We ran r2SCAN+rVV10 on the (111) surface of Cs2SnI6 [Fm-3m] (ending in CsI3 over Sn) and found that its specific surface energy is 0.14 J/m^2. When the (100) surface of TaWAu [P4/nmm] (8.2 Å film) is calculated with r2SCAN+SOC, the electronic density of states near the Fermi level (within about 0.2 eV) is 0.674 states/eV per atom.